Calculations on orthorhombic LiBaI₃ (Cmcm, No. 63) (temperature: 300) with self-consistent phonons (a learned potential corrected by PBEsol, on DFT's structure as the potential relaxed it when warm) yield a lowest static frequency in the superlattice at 300 K by SCPH in a potential corrected to PBEsol of 18 cm⁻¹, a static frequency of the softest mode that doubles the cell at 300 K by SCPH in a potential corrected to PBEsol of 22 cm⁻¹, a static frequency of the lowest optical mode at Γ at 300 K by SCPH in a potential corrected to PBEsol of 39 cm⁻¹, a volume at 300 K by SCPH in a potential corrected to PBEsol of 35.87 Å³ per atom and a vibrational free energy at 300 K by SCPH in a potential corrected to PBEsol of -74.4 meV per atom. With self-consistent phonons (a learned potential corrected by PBEsol, on DFT's structure as the potential relaxed it when warm), we obtain for monoclinic CuScTeSe (P2₁/m, No. 11) (temperature: 300) a lowest static frequency in the superlattice at 300 K by SCPH in a potential corrected to PBEsol of 22 cm⁻¹, a static frequency of the softest mode that doubles the cell at 300 K by SCPH in a potential corrected to PBEsol of 25 cm⁻¹, a static frequency of the lowest optical mode at Γ at 300 K by SCPH in a potential corrected to PBEsol of 68 cm⁻¹, an anharmonicity σ, with zero-point motion, at 300 K by SCPH in a potential corrected to PBEsol of 0.28, a volume at 300 K by SCPH in a potential corrected to PBEsol of 23.96 Å³ per atom and a vibrational free energy at 300 K by SCPH in a potential corrected to PBEsol of -34.2 meV per atom. With self-consistent phonons (a learned potential corrected by PBEsol, on DFT's structure as the potential relaxed it when warm), we obtain for cubic KNaNiF₆ (F4̄3m, No. 216) (temperature: 300) a lowest static frequency in the superlattice at 300 K by SCPH in a potential corrected to PBEsol of -9 cm⁻¹, a static frequency of the softest mode that doubles the cell at 300 K by SCPH in a potential corrected to PBEsol of -8 cm⁻¹, a static frequency of the lowest optical mode at Γ at 300 K by SCPH in a potential corrected to PBEsol of -9 cm⁻¹, an anharmonicity σ at 300 K by SCPH as relaxed by a learned potential corrected to PBEsol of 0.32, a volume at 300 K by SCPH in a potential corrected to PBEsol of 14.27 Å³ per atom and a vibrational free energy at 300 K by SCPH in a potential corrected to PBEsol of -0.5 meV per atom. Calculations on hexagonal AcF₃ (P6₃/mmc, No. 194) (temperature: 300) with self-consistent phonons (a learned potential corrected by PBEsol, on DFT's structure as the potential relaxed it when warm) yield a lowest static frequency in the superlattice at 300 K by SCPH in a potential corrected to PBEsol of -59 cm⁻¹, a static frequency of the softest mode that doubles the cell at 300 K by SCPH in a potential corrected to PBEsol of 31 cm⁻¹, a static frequency of the lowest optical mode at Γ at 300 K by SCPH in a potential corrected to PBEsol of 52 cm⁻¹, an anharmonicity σ at 300 K by SCPH as relaxed by a learned potential corrected to PBEsol of 0.39 and a volume at 300 K by SCPH in a potential corrected to PBEsol of 15.02 Å³ per atom. Calculations on cubic perovskite CsCaBr₃ (Pm3̄m, No. 221) (temperature: 300) with self-consistent phonons (a learned potential corrected by PBEsol, on DFT's structure as the potential relaxed it when warm) yield a lowest static frequency in the superlattice at 300 K by SCPH in a potential corrected to PBEsol of -3 cm⁻¹, a static frequency of the softest mode that doubles the cell at 300 K by SCPH in a potential corrected to PBEsol of -3 cm⁻¹, a static frequency of the lowest optical mode at Γ at 300 K by SCPH in a potential corrected to PBEsol of 38 cm⁻¹, a static frequency of the lowest optical mode at Γ, if it's polar, at 300 K by SCPH in a potential corrected to PBEsol of 38 cm⁻¹, an anharmonicity σ at 300 K by SCPH as relaxed by a learned potential corrected to PBEsol of 0.40 and a volume at 300 K by SCPH in a potential corrected to PBEsol of 36.74 Å³ per atom.